Simulation summary

triclinic NbS2IBr [P-1, No. 2] was studied in HSE06+D3(BJ), where its volume of the conventional unit cell equals 248.7 Å³, its number of formula units Z equals 2 and its volume per atom equals 24.87 Å³.
cubic tin carbide (Sn3C5) [P-43m, No. 215] was studied in r²SCAN, where its conventional cell volume (Z = 1) equals 103.6 Å³.
Na2Hf2O5 [C2/m] was studied in PBEsol, where its volume of the conventional unit cell equals 296.5 Å³ and its number of atoms in the cell equals 18.
rock-salt ZrC [Fm-3m, No. 225] was studied in PBE, where its unit cell volume (Z = 4) equals 104.5 Å³ and its volume per atom equals 13.06 Å³.
tetragonal plutonium vanadium oxide (Pu2VO6) [P4/nmm, No. 129] was studied in r²SCAN, where its cell volume equals 234.4 Å³ and its number of atoms in the cell equals 18.
cubic intermetallic Mg2NiCu [Fm-3m, No. 225] was studied in r²SCAN, where its unit cell volume (16 atoms) equals 230.9 Å³ and its volume per atom equals 14.43 Å³.
cubic Cd8O7Te [Fm-3m, No. 225] was studied in r²SCAN, where its unit cell volume equals 949.8 Å³, its number of formula units Z equals 4 and its volume per atom equals 14.84 Å³.
hexagonal holmium nickel carbide (Ho3Ni11C4) [P6/mmm, No. 191] was studied in PBE, where its unit cell volume equals 209.2 Å³, its number of formula units Z equals 1 and its volume per atom equals 11.62 Å³.
Within r²SCAN, cubic PbSrAsSbO6 [F-43m, No. 216] is found to have a volume of the unit cell of 533.7 Å³ and a number of atoms in the cell of 40.
triclinic intermetallic Ba2CoNiGa4 [P-1, No. 2] was studied in PET-OMat-S (machine-learned potential), where its unit-cell volume (16 atoms) equals 360.1 Å³.
monoclinic intermetallic Sr8Mg2Ag [C2/m, No. 12] was studied in r²SCAN, where its unit cell volume (Z = 2) equals 962.9 Å³.
cubic perovskite BaPaO3 was studied in r²SCAN, where its cell volume V (5 atoms) equals 90.55 Å³ and its volume per atom equals 18.11 Å³.
tetragonal strontium tin oxide (SrSnO3) [P4/mbm, No. 127] was studied in PBEsol, where its volume of the conventional unit cell equals 132.2 Å³ and its number of formula units Z equals 2.
Within GFN1-xTB (tight binding), monoclinic GeCSi6 [Cm, No. 8] is found to have a conventional cell volume of 313.9 Å³ and a number of atoms in the cell of 16.
Within SOGGA, orthorhombic intermetallic Hg3Ag [Cmmm, No. 65] is found to have a volume of the conventional unit cell of 164.8 Å³, a number of atoms in the cell of 8 and a volume per atom of 20.60 Å³.
tetragonal strontium cobalt nickel silicide (Sr2Co2NiSi5) [P4mm, No. 99] was studied in r²SCAN, where its cell volume equals 167.3 Å³, its number of formula units Z equals 1 and its volume per atom equals 16.73 Å³.
rhombohedral PaOTeI [R3m, No. 160] was studied in r²SCAN+rVV10, where its cell volume (hexagonal axes) equals 313.1 Å³ and its number of atoms in the cell equals 12.
orthorhombic In4SeS [Amm2, No. 38] was studied in PBEsol, where its unit cell volume equals 299.4 Å³ and its number of atoms in the cell equals 12.
Within HSE06+D3, tetragonal BiOCl [P4/nmm] is found to have a cell volume V (Z = 2) of 107.8 Å³.
rhombohedral Ag8SF6 [R-3, No. 148] was studied in HSE06, where its unit cell volume (hexagonal axes, Z = 3) equals 750.9 Å³.
Within r²SCAN, Cu4ZnP10 [R3m] is found to have a conventional cell volume (hexagonal axes, 45 atoms) of 842.4 Å³.
Within r²SCAN+rVV10, C16H16N6O12 [P-1] is found to have a unit cell volume (Z = 1) of 482.5 Å³ and a volume per atom of 9.650 Å³.
Within MACE-MPA-0 (machine-learned potential), tetragonal HfMn2AsP [P4/mmm, No. 123] (remark: doubtful: it relaxed to a cell whose proportions differ from the given one's by over 8%) is found to have a cell volume of 141.9 Å³ and a number of atoms in the cell of 10.
cubic thorium phosphide (ThP) [Fm-3m, No. 225] was studied in PBEsol, where its volume of the conventional unit cell equals 195.2 Å³, its number of formula units Z equals 4 and its volume per atom equals 24.40 Å³.